{"compound": "BaSrLaBiO6", "space_group": "No. 2", "method": "r²SCAN+rVV10", "G-modulus [GPa]": 51, "E-modulus [GPa]": 134}
{"compound": "beta-disilver telluride", "method": "r2SCAN meta-GGA", "magnetization M [μB/atom]": 0.00}
{"compound": "Rb2Sm2ZrSe6", "space_group": "No. 12", "method": "r²SCAN+rVV10", "remark": "4f levels left out", "theoretical band gap [eV]": 1.75}
{"compound": "La2Ni4Zn5", "space_group": "No. 69", "method": "r2SCAN meta-GGA", "formation energy per atom [eV atom⁻¹]": -0.32}